1. orthorhombic GaO6Sm3 (Cmc21): r2SCAN meta-GGA maximum polar-mode LO frequency ω_LO 668 cm-1
2. tetragonal Pt5Rh3 (I-4m2): r2SCAN meta-GGA enthalpy of formation 0.0 eV per atom
3. Na4Ga3Ge (Pmm2): DFT (PBEsol) volume 26 Å^3/atom
4. monoclinic CaGe2O7Zr (C2): r2SCAN meta-GGA highest linear electro-optical (Pockels) coefficient 6.02 pm/V, maximum n³r 37.8 pm/V, maximum electro-optic figure of merit n³r/ε (ε along the field) 2.03 pm/V
5. tetragonal CMn2 (I4/mcm): DFT (PBEsol) D(E) averaged from about 0.2 eV below to about 0.2 eV above E_F 0.991 states/eV per atom, near-E_F spin polarization -7.60 %, maximum site-projected spin moment 0.288 μB
6. Zr2N2Te (Immm), +1% biaxial strain in the (001) plane: SOGGA11 volume 20 Å^3/atom
7. monoclinic Au2CuSe4Ti (P21/m): r2SCAN+rVV10 (remark: the magnetic order is undecided) net spin moment 0.0 μB per atom
8. Mg4PdZn3 (P4/mmm): r2SCAN meta-GGA optical reflectivity R at 450 nm 79 %, optical reflectivity R at 550 nm 84 %, optical reflectivity R at 633 nm 84 %, optical reflectivity R at 650 nm 84 %